Simulation summary

Task: estimate the r2SCAN+rVV10 result for tetragonal americium oxybromide in No. 129 (absolute temperature 600 K).
Answer: median group velocity of heat-carrying phonons along the direction of lowest thermal conductivity 0.84 km/s and median relaxation time of heat-carrying phonons along the lowest-κ direction 4.8 ps

Task: estimate the r²SCAN result for monoclinic W₂GaLiO₈ in No. 13 (absolute temperature 300 K).
Answer: median group velocity of heat-carrying phonons along the direction of highest thermal conductivity 2.0 km/s and median lifetime of phonons carrying heat along the best-conducting direction 6.1 ps

Q: What does r²SCAN give for Sm2O2Te in I4/mmm (at 600 K)?
A: The median group velocity of heat-carrying phonons along the direction of highest thermal conductivity is 1.9 km/s and the median lifetime of phonons carrying heat along the best-conducting direction is 1.8 ps.

Task: estimate the r²SCAN result for EuBi2O4Br in P4/mmm (at 600 K).
Answer: median group velocity of heat-carrying phonons along the direction of lowest thermal conductivity 1.6 km/s and median relaxation time of heat-carrying phonons along the lowest-κ direction 25 ps

Q: What does r2SCAN+rVV10 give for SrSnSe3 in Pnma (at 300 K)?
A: The median group velocity of heat-carrying phonons along the direction of lowest thermal conductivity is 1.6 km/s and the median relaxation time of heat-carrying phonons along the lowest-κ direction is 11 ps.

Q: What does r²SCAN give for beta′-molybdenum(VI) oxide (absolute temperature 600 K)?
A: The median group velocity of heat-carrying phonons along the direction of highest thermal conductivity is 2.9 km/s and the median lifetime of phonons carrying heat along the best-conducting direction is 0.81 ps.

Q: What does r2SCAN+U+rVV10 give for triclinic TiCrIn₂F₈ in No. 2 (absolute temperature 300 K)?
A: The median group velocity of heat-carrying phonons along the direction of lowest thermal conductivity is 1.4 km/s and the median relaxation time of heat-carrying phonons along the lowest-κ direction is 2.4 ps.

Task: estimate the r²SCAN result for magnesium metasilicate post-perovskite in No. 63 (absolute temperature 300 K).
Answer: median group velocity of heat-carrying phonons along the direction of lowest thermal conductivity 4.9 km/s and median relaxation time of heat-carrying phonons along the lowest-κ direction 8.6 ps

Q: What does r²SCAN give for MgAs2O4 in P42/mbc (at 300 K)?
A: The median group velocity of heat-carrying phonons along the direction of lowest thermal conductivity is 2.2 km/s and the median relaxation time of heat-carrying phonons along the lowest-κ direction is 17 ps.

Q: What does r2SCAN+rVV10 give for monoclinic ZrMgSe₃ in No. 11 (absolute temperature 300 K)?
A: The median group velocity of heat-carrying phonons along the direction of lowest thermal conductivity is 1.6 km/s and the median relaxation time of heat-carrying phonons along the lowest-κ direction is 21 ps.

Task: estimate the r²SCAN result for trigonal PtSrTeO₆ in No. 149 (absolute temperature 600 K).
Answer: median group velocity of heat-carrying phonons along the direction of lowest thermal conductivity 1.5 km/s and median relaxation time of heat-carrying phonons along the lowest-κ direction 8.6 ps

Task: estimate the r²SCAN result for RbBS3 in P21/c (at 300 K).
Answer: median group velocity of heat-carrying phonons along the direction of lowest thermal conductivity 1.3 km/s and median relaxation time of heat-carrying phonons along the lowest-κ direction 6.6 ps

Q: What does r²SCAN give for monoclinic Au₂MgF₈ in No. 14 (absolute temperature 300 K)?
A: The median group velocity of heat-carrying phonons along the direction of lowest thermal conductivity is 0.89 km/s and the median relaxation time of heat-carrying phonons along the lowest-κ direction is 9.4 ps.

Task: estimate the r2SCAN+rVV10 result for InSiTe3 in C2/m (at 300 K).
Answer: median group velocity of heat-carrying phonons along the direction of highest thermal conductivity 1.8 km/s and median lifetime of phonons carrying heat along the best-conducting direction 19 ps

Q: What does r2SCAN+rVV10 give for SbAs2P in Pm (at 600 K)?
A: The median group velocity of heat-carrying phonons along the direction of lowest thermal conductivity is 1.1 km/s and the median relaxation time of heat-carrying phonons along the lowest-κ direction is 7.7 ps.

Task: estimate the r²SCAN result for trigonal CrLiS₂ in No. 164 (absolute temperature 300 K).
Answer: median group velocity of heat-carrying phonons along the direction of lowest thermal conductivity 1.7 km/s and median relaxation time of heat-carrying phonons along the lowest-κ direction 5.3 ps